Formula; Symmetry; Theory; Result
Li4CuAsF3; P6/mmm; GGA-PBEsol; "conventional cell volume 113.6 Å³; number of formula units Z 1; volume per atom 12.62 Å³"
K2Ag2SeTe; P-6m2; r²SCAN; "cell volume V 177.2 Å³; number of atoms in the cell 6; volume per atom 29.54 Å³"
InScO3; P63/mmc; GGA-PBEsol; volume of the unit cell (Z = 2) 127.8 Å³
rock-salt NaCl; Fm-3m; PBEsol+D3; "unit cell volume 173.9 Å³; number of atoms in the cell 8; volume per atom 21.74 Å³"
Ag2Zn3F8; C2/m; r²SCAN; "conventional cell volume 360.4 Å³; number of formula units Z 2"
Rb2In2PbSn; P4mm; HISS; cell volume V (Z = 1) 219.4 Å³
TaW7; Im-3m; r2SCAN+rVV10; "volume of the unit cell 256.0 Å³; number of atoms in the cell 16; volume per atom 16.00 Å³"
InSbS2Se; P21/m; r2SCAN+D3(BJ); "unit cell volume 263.2 Å³; number of formula units Z 2; volume per atom 26.32 Å³"